DFT results

According to PBEsol, Ni3Pd3FeMn (space group Pmm2) has a unit cell volume (Z = 1) of 100.2 Å³ and a volume per atom of 12.53 Å³.
At the r2SCAN+D3(BJ) level, C10H8Br2Cl2Sb2Pt (space group P-1) shows a conventional cell volume (25 atoms) of 363.1 Å³.
According to r2SCAN, AlCu5Hf (space group P4/mmm) has a cell volume of 100.3 Å³ and a number of atoms in the cell of 7.
At the SevenNet-l3i5 (machine-learned potential) level, KNaMnF4 (space group I4mm) shows a cell volume of 227.6 Å³ and a number of atoms in the cell of 14.